Calculated properties

InMgF₃ [C2/m]; r²SCAN+rVV10; elastic constant (C11) 53.3 GPa; elastic constant (C12) 16.9 GPa; elastic constant (C13) 5.2 GPa; elastic constant (C22) 100 GPa; elastic constant (C23) 17.9 GPa; elastic constant (C33) 29.2 GPa
C20H20CoN2O8 [P-1]; r²SCAN+rVV10; elastic constant (C24) 0.8 GPa; elastic constant (C25) -0.9 GPa; elastic constant (C26) -1.1 GPa; elastic constant (C34) 31.5 GPa; elastic constant (C35) -9.5 GPa; elastic constant (C36) -3.7 GPa
GeVO₅P [P1̄]; r²SCAN+U; elastic constant (C11) 91.2 GPa; elastic constant (C12) -6.7 GPa; elastic constant (C13) 21.2 GPa; elastic constant (C22) 162 GPa; elastic constant (C23) 5.5 GPa; elastic constant (C33) 133 GPa
Al₇Au₃Er [R3̄c]; DFT (r2SCAN); elastic constant (C11) 185 GPa; elastic constant (C12) 76.3 GPa; elastic constant (C13) 68.7 GPa; elastic constant (C33) 244 GPa; elastic constant (C44) 82.3 GPa; elastic constant (C14) -2.1 GPa